Calculated properties

Compound & Symmetry & Method & Result \\
\hline
antiperovskite Ba$_3$SnO & Pm$\bar{3}$m & r2SCAN & conventional cell volume (Z = 1) 163.6 Å³ \\
monoclinic Ca$_2$NiRhO$_6$ & P2$_1$/c & r2SCAN & unit cell volume 213.8 Å³; number of formula units Z 2 \\
Ge2Ga2Se5 & P-3m1 & LDA & volume of the unit cell 188.1 Å³; number of atoms in the cell 9 \\
monoclinic HfTiO$_4$ (hafnium titanate) & P2$_1$/m & PET-MAD-S 1.6 (machine-learned potential) & volume of the unit cell (12 atoms) 129.2 Å³ \\
tetragonal GeSnO$_2$ & P4/nmm & rev-vdW-DF2 & cell volume 129.2 Å³; number of formula units Z 2 \\
tetragonal LiZnPS$_4$ (lithium zinc thiophosphate) & I$\bar{4}$ & r2SCAN & conventional cell volume 298.9 Å³; number of atoms in the cell 14 \\
orthorhombic MoO$_3$ (molybdic anhydride) & Pna2$_1$ & r2SCAN+U & unit cell volume 1138 Å³; number of atoms in the cell 80; volume per atom 14.23 Å³ \\
orthorhombic IrB$_2$ (iridium diboride) & Pmmn & rSCAN & volume of the conventional unit cell 57.33 Å³; number of formula units Z 2 \\
monoclinic Ba$_2$Rh$_2$Si$_3$Ge$_3$ & C2 & HSE06 & cell volume V 400.6 Å³; number of formula units Z 2 \\
monoclinic K$_4$LiInSn$_3$ & Cc & PBE & unit-cell volume 1367 Å³; number of formula units Z 4 \\
tetragonal LaTaO$_4$ (lanthanum orthotantalate) & P$\bar{4}$m2 & PET-OMAD-S (machine-learned potential) & unit cell volume (Z = 1) 75.33 Å³; volume per atom 12.55 Å³ \\
CaLa2As2 & P4/mbm & r2SCAN+D3(BJ) & cell volume V (Z = 2) 274.1 Å³; volume per atom 27.41 Å³ \\
tetragonal TiCuAl & P4/nmm & PBEsol & unit cell volume 85.38 Å³; number of formula units Z 2; volume per atom 14.23 Å³ \\
orthorhombic V$_{12}$IrGe$_3$ & Pmmm & r2SCAN & unit cell volume (Z = 1) 213.0 Å³ \\
orthorhombic NaNb$_2$O$_4$ & Pmm2 & r2SCAN & volume of the unit cell (Z = 2) 178.2 Å³ \\
orthorhombic Y$_2$MgRh$_2$ & Immm & r2SCAN & volume of the unit cell (Z = 2) 208.1 Å³ \\
monoclinic Sc$_2$RhIr$_{11}$Sn$_2$B$_2$ & Cm & r2SCAN & unit-cell volume (36 atoms) 519.1 Å³ \\
tetragonal Sn$_2$GeSi & I$\bar{4}$2d & HSE06 & unit cell volume 446.6 Å³; number of atoms in the cell 16; volume per atom 27.91 Å³ \\
orthorhombic TaNbSiGe & Pmm2 & PET-OMAD-S (machine-learned potential) & volume of the conventional unit cell (8 atoms) 129.1 Å³; volume per atom 16.14 Å³ \\
tetragonal RbGdSi(CN$_2$)$_4$ & I$\bar{4}$ & r2SCAN+rVV10 & unit cell volume 453.3 Å³; number of atoms in the cell 30 \\
tetragonal Na$_2$MgSiSe$_4$ & I$\bar{4}$2m & r2SCAN+D4 & unit cell volume (Z = 2) 366.0 Å³ \\
Cs3InO3 & Cmce & HSE06 & unit cell volume (Z = 8) 1403 Å³ \\
triclinic As$_2$Sb$_2$Se$_2$STe$_3$ & P$\bar{1}$ & PBE+D3(BJ) & unit cell volume 264.9 Å³; number of formula units Z 1; volume per atom 26.49 Å³ \\
tetragonal WO$_3$ (tungstia) & P$\bar{4}$2$_1$m & PBE & cell volume V (16 atoms) 229.6 Å³; volume per atom 14.35 Å³ \\